Simulation summary

YScPt2Ga10 in Pmmm, no. 47 | PET-OMat-S (machine-learned potential) | unit-cell volume (Z = 1): 258.5 Å³ | volume per atom: 18.46 Å³
MgCd3Se2Te2 in Amm2, no. 38 | r2SCAN | cell volume V (16 atoms): 502.7 Å³ | volume per atom: 31.42 Å³
Lu3Ni2Au in P4/mmm, no. 123 | MACE-MPA-0 (machine-learned potential) | conventional cell volume (Z = 1): 116.8 Å³ | volume per atom: 19.46 Å³
Sr2Mg2PdPtSi4 in C222, no. 21 | PBEsol | unit-cell volume: 382.0 Å³ | number of atoms in the cell: 20
Sr2AgAuO4 in C2/m, no. 12 | TPSSh | unit cell volume: 251.5 Å³ | number of atoms in the cell: 16 | volume per atom: 15.72 Å³
Sn2VO6 in Pmn21, no. 31 | r2SCAN+U+rVV10 | unit-cell volume (Z = 8): 810.0 Å³
Na2GaAlSi2 in P-6m2, no. 187 | r2SCAN+rVV10 | unit cell volume: 135.8 Å³ | number of formula units Z: 1
Ti8MoWIr6 in I4/mmm, no. 139 | PBEsol | conventional cell volume: 472.8 Å³ | number of atoms in the cell: 32 | volume per atom: 14.78 Å³
LaTiGe in I4/mmm, no. 139 | r2SCAN | conventional cell volume (Z = 4): 287.5 Å³ | volume per atom: 23.96 Å³
ZrSeS2 in P21/m, no. 11 | r2SCAN+rVV10 | unit cell volume (Z = 2): 178.2 Å³
TiMnAu4 in C2/m, no. 12 | r2SCAN | cell volume V: 202.6 Å³ | number of atoms in the cell: 12
Y5AgIn4 in P4/mmm, no. 123 | r2SCAN+SOC | volume of the conventional unit cell: 259.3 Å³ | number of formula units Z: 1
MgGeO3 in I4/mcm, no. 140 | rigid-ion Morse (force field) | unit cell volume (20 atoms): 195.3 Å³
alpha-Ca(BH4)2 in Fddd, no. 70 | r2SCAN | unit cell volume (88 atoms): 834.2 Å³
orthorhombic perovskite CaHfS3 | r2SCAN | unit cell volume: 437.2 Å³ | number of formula units Z: 4
In5P2Sb3 in Imm2, no. 44 | PET-MAD-S 1.6 (machine-learned potential) | unit-cell volume (20 atoms): 617.9 Å³
K3Mg2PuCl9 in P-3m1, no. 164 | r2SCAN+U | cell volume V (Z = 1): 421.1 Å³
Sc3Hf3Hg2PbB8N in P31m, no. 157 | r2SCAN | cell volume V (54 atoms): 722.0 Å³
Mg2O(OH)2 in P-3m1 | r2SCAN+rVV10 | conventional cell volume: 58.66 Å³ | number of atoms in the cell: 7 | volume per atom: 8.380 Å³
Rb2PuF7 in C2/c, no. 15 | r2SCAN | volume of the conventional unit cell: 648.4 Å³ | number of atoms in the cell: 40 | volume per atom: 16.21 Å³
Sc2V3O8 in P-1, no. 2 | r2SCAN+U | unit-cell volume: 142.0 Å³ | number of formula units Z: 1 | volume per atom: 10.92 Å³
C5H8F4N2O in C2/c, no. 15 | rVV10 | conventional cell volume (Z = 4): 692.1 Å³
K2Au2Se3S in Amm2 | PBEsol | volume of the conventional unit cell (16 atoms): 421.7 Å³
Ba6PtP in C2/m, no. 12 | r2SCAN+rVV10 | unit cell volume (Z = 2): 827.8 Å³
PtS2Cl6 in P-1, no. 2 | r2SCAN+D3(BJ) | unit cell volume (Z = 1): 223.2 Å³
CdO in Fm-3m | PBEsol | volume of the conventional unit cell: 104.0 Å³ | number of atoms in the cell: 8
Al4P2AsSb in P3m1 | LDA | volume of the unit cell: 179.6 Å³ | number of atoms in the cell: 8
In5Ga2PSb6 in R3m, no. 160 | PBEsol | unit cell volume (hexagonal axes): 1324 Å³ | number of atoms in the cell: 42
Cu2ICl in I-42d, no. 122 | r2SCAN+rVV10 | unit cell volume: 361.3 Å³ | number of formula units Z: 4
Pt2GaSn in Fdd2, no. 43 | MACE-MPA-0 (machine-learned potential) | unit cell volume (64 atoms): 1216 Å³
Mg2Zn3S3O2 in P1, no. 1 | MACE-MPA-0+D3(BJ) (machine-learned potential) | unit cell volume (Z = 1): 164.7 Å³
MgIn2Cl4 in Pbam, no. 55 | r2SCAN | unit-cell volume (Z = 2): 378.8 Å³ | volume per atom: 27.06 Å³